a learned potential, quasi-harmonic to first order, at constant pressure, without any electrons' part, on a structure that the potential relaxed and DFT didn't gives yttrium pyrosilicate (Y2Si2O7) (space group C2, #5) a constant-pressure heat capacity at 300 K from a machine-learning potential of 188 J/(mol K).

a learned potential, quasi-harmonic to first order, at constant pressure, without any electrons' part, on a structure that the potential relaxed and DFT didn't predicts that Fe2Co7Al2B8 (space group Immm, #71) has a constant-pressure heat capacity at 300 K from a machine-learning potential of 355 J/(mol K).

a learned potential, quasi-harmonic to first order, at constant pressure, without any electrons' part, on a structure that the potential relaxed and DFT didn't predicts that ordered Hf0.875Ti0.125O2 (space group P1, #1) has a constant-pressure heat capacity at 300 K from a machine-learning potential of 56.4 J/(mol K).

a learned potential, quasi-harmonic to first order, at constant pressure, without any electrons' part, on a structure that the potential relaxed and DFT didn't predicts that ordered In0.5Al0.5BO3 (space group R-3, #148) has a constant-pressure heat capacity at 300 K from a machine-learning potential of 74.0 J/(mol K).

a learned potential, quasi-harmonic to first order, at constant pressure, without any electrons' part, on a structure that the potential relaxed and DFT didn't gives lanthanum arsenate (LaAsO4) (space group I41/amd, #141) a constant-pressure heat capacity at 300 K from a machine-learning potential of 111.6 J/(mol K).

a learned potential, quasi-harmonic to first order, at constant pressure, on a structure that the potential relaxed and DFT didn't predicts that phenacite-type germanium(IV) nitride (Ge3N4) has a constant-pressure heat capacity at 300 K from a machine-learning potential of 113.4 J/(mol K).

a learned potential, quasi-harmonic to first order, at constant pressure, on a structure that the potential relaxed and DFT didn't gives spinel magnesium orthogermanate (Mg2GeO4) a constant-pressure heat capacity at 300 K from a machine-learning potential of 122.5 J/(mol K).

a learned potential, quasi-harmonic to first order, at constant pressure, on a structure that the potential relaxed and DFT didn't gives Li3MgNiO2F3 (space group I4mm, #107) a constant-pressure heat capacity at 300 K from a machine-learning potential of 205 J/(mol K).